Calculated properties

According to HSE06, C5H13NO (P21/c) has a calculated band gap of 6.56 eV.

According to PET-OMAD-S (machine-learned potential), Ga2Al3BAs6 (Cm) (+1.2% biaxial strain in the (010) plane) has a volume of 21.5 Å³ per atom.

According to PET-MAD-S 1.6 (machine-learned potential), TaSi6C3Ge4 (R3m) has a formation energy of 0.29 eV per atom.

At the MACE-MPA-0 (machine-learned potential) level, SrNiLiGa (R3m) shows a lowest optical phonon at the zone centre (negative if imaginary) of 69.49 cm⁻¹.

At the PET-OMAD-S (machine-learned potential) level, ordered PbSnS0.5Te1.5 (Pmmm) (remark: without LO-TO splitting) shows a highest zone-center phonon of 131 cm⁻¹.

According to r2SCAN+SOC, KY(BH4)4 (Cmcm) has a r2SCAN gap with the coupling of 6.51 eV.

At the r2SCAN+rVV10 level, AsO2 (P-1) shows a bulk over shear modulus of 1.46, a longitudinal sound speed of 3.88 km/s, a transverse sound speed of 2.32 km/s, a mean sound speed of 2.57 km/s, a Debye temperature of 324 K and a minimum lattice thermal conductivity of 0.85 W/(m K).

At the PET-OMAD-S (machine-learned potential) level, AgSnSb (F-43m) shows an elastic constant C11 of 84.35 GPa, an elastic constant C12 of 69.78 GPa and an elastic constant C44 of -4.89 GPa.

At the r2SCAN+rVV10 level, IrSbSe4 (C2/m) shows an energy above hull of 0.0 meV/atom, a cohesive energy of 3.89 eV/atom, a density of 7.30 g/cm³ and a formation energy with spin-orbit coupling of -0.357 eV/atom.

At the r2SCAN+rVV10 with HSE06 band edges level, Rb vacancy in RbDyS2 (R-3m) shows a unpaired electrons (charge +1) of 0.00, a unpaired electrons (charge 0) of 1 and a unpaired electrons (charge -1) of 0.00.

According to PET-MAD-S 1.6+D3(BJ) (machine-learned potential), Ca3MgPSbI2 (Pm) has a lowest optical phonon at the zone centre (negative if imaginary) of 53.00 cm⁻¹.

At the r2SCAN level, ordered Rb0.5K1.5SO4 (P-3m1) shows an electron mass (in the ab plane) of 0.66 m_e and an electron mass (along c) of 0.65 m_e.

At the r2SCAN+rVV10 shifted to the HSE06 gap level, C2H7NO3S (P21/c) shows a refractive index at long wavelengths of 1.61, an electronic permittivity of 2.58, a refractive index at 589 nm of 1.62, a birefringence at long wavelengths of 0.027, a birefringence at 589 nm of 0.028 and a Abbe number of 77.

According to r2SCAN, Pt6CuIn (P4/mmm) has an elastic constant (C11) of 284 GPa, an elastic constant (C12) of 204 GPa, an elastic constant (C13) of 203 GPa, an elastic constant (C33) of 284 GPa, an elastic constant (C44) of 76.6 GPa and an elastic constant (C66) of 77.1 GPa.

At the HSE06 level, SrBiS2F (112) (P4/nmm) (terminated by SrS over Bi, from the bulk band edges) shows a surface electron affinity of 3.72 eV.

At the r2SCAN level, LiTlMgF6 (P42nm) shows an energy above hull of 31 meV/atom, a cohesive energy of 4.05 eV/atom, a density of 5.26 g/cm³ and a formation energy with spin-orbit coupling of -2.852 eV/atom.

According to r2SCAN+SOC, holes in Sr3Ca2Si2N6 (C2/c) has a Seebeck coefficient at 600 K (doping 1e+18 per cm³) of 659 μV/K, a Seebeck coefficient at 600 K (doping 1e+19 per cm³) of 461 μV/K, a Seebeck coefficient at 600 K (doping 1e+20 per cm³) of 268 μV/K and a Seebeck coefficient at 600 K (doping 1e+21 per cm³) of 106 μV/K.

At the PBEsol level, RuPt (P-3m1) (constrained to the RuNi lattice) shows a phonon-limited resistivity at 300 K of 10.4 μΩ cm.

According to HSE06, OF2 (Aea2) has a calculated band gap of 5.64 eV.

According to r2SCAN, TiTa2Nb2 (C2/m) has a reflectance (450 nm) of 49 %, a reflectance (550 nm) of 46 %, a reflectance (633 nm) of 56 % and a reflectance (650 nm) of 59 %.

At the r2SCAN level, ordered Mg0.75Hg0.25S0.75Se0.25 (Cm) shows a density of 3.825 g/cm³, a mean distance to the nearest neighbour of 2.479 Å, a lattice constant a of 15.09 Å, a lattice constant b of 4.120 Å, a lattice constant c of 7.085 Å and a β of the conventional cell of 117.8 °.

At the r2SCAN level, PrGaO3 (Pnma) shows a volume of 11.7 Å³ per atom.

According to r2SCAN, Ba2MgSn3 (Cm) has a mean Bader basin volume (Ba) of 31.6 Å³, a mean Bader basin volume (Mg) of 11.6 Å³ and a mean Bader basin volume (Sn) of 45.9 Å³.

According to G0W0+BSE, ordered InOCl0.5Br0.5 (Pmm2) has a binding energy of the lowest direct exciton of 0.453 eV, an energy of the lowest bright exciton of 4.186 eV and a refractive index at 589 nm with excitons of 1.923.